formula & space group & functional & remark & result \\
\hline
LiCa2N & P-3m1 & r2SCAN meta-GGA & - & net moment 0.00 μB/formula unit \\
Ni$_4$MnSi$_6$ & I$\bar{4}$2m, tetragonal & DFT (PBEsol) & another spin order may be lower & total spin moment per formula unit 3.48 μB \\
Mn$_{13}$O$_{24}$P$_2$ & I$\bar{4}$c2, tetragonal & r²SCAN+U & - & total magnetic moment per formula unit 53.00 Bohr magnetons \\
NdCeS$_2$ & R$\bar{3}$m, rhombohedral & r²SCAN+rVV10 & 4f moments left out & total spin moment 0.00 μB/formula unit \\
BaMn2Sb2 & Fmmm & SCAN+rVV10 & another spin order may be lower & magnetic moment 8.31 μB per formula unit \\
Ti2Ga & P63/mmc & PBE+D3 & - & net moment 0.00 μB/formula unit \\
CrZnSi & C2, monoclinic & DFT (PBEsol) & another spin order may be lower & total spin moment 0.76 μB/formula unit \\
CuCdAlTe3 & Cm & r²SCAN+rVV10 & - & total magnetic moment per formula unit 0.00 Bohr magnetons \\
CrSr$_2$SbO$_6$ & I4/m, tetragonal & r²SCAN+U & - & magnetic moment 0.00 μB/formula unit \\
VAlO$_4$ & Cmcm, orthorhombic & r2SCAN meta-GGA & - & total moment μ$_{tot}$ 0.00 μB per formula unit \\
NiLa$_2$Se$_4$ & Fmmm, orthorhombic & r2SCAN meta-GGA & - & total spin moment 0.00 μB/formula unit \\
Hf$_4$TeSe & P$\bar{6}$m2, hexagonal & r2SCAN meta-GGA & - & total spin moment 0.00 μB per formula unit \\
NbMn$_2$Se$_6$ & C2/m, monoclinic & r²SCAN+rVV10 & - & total spin moment per formula unit 6.83 μB \\
Lu$_{10}$Na$_9$CsO$_{20}$ & I$\bar{4}$, tetragonal & HSE06 hybrid DFT & - & total magnetic moment 0.00 μB/formula unit \\
V$_4$MgS$_5$ & P$\bar{1}$, triclinic & r²SCAN+rVV10 & - & net moment 0.00 μB/formula unit \\
Ba$_4$AsP$_2$ & I$\bar{4}$2d, tetragonal & r²SCAN+rVV10 & - & total moment μ$_{tot}$ 0.70 μB per formula unit \\